Computed values

## AgTeF6 (space group Fm-3m), V_F^{0}, 32-atom cell, from the pure elements
PET-MAD-S 1.6 (machine-learned potential) results
defect formation enthalpy ΔH_f: 1.61 eV

## ScAsSe (space group I4/mmm), V_Sc^{0}, 30-atom cell, from the pure elements
PET-OMat-S (machine-learned potential) results
defect formation enthalpy ΔH_f: 4.80 eV

## Ni6Pt5 (space group P1), V_Ni^{0}, Ni-rich
DFT (r2SCAN) results
defect formation enthalpy ΔH_f: 1.28 eV

## Hf2V3Rh (space group R-3m), Rh_V^{0}, 24-atom cell, from the pure elements
PET-OMat-S (machine-learned potential) results
defect formation enthalpy ΔH_f: -1.20 eV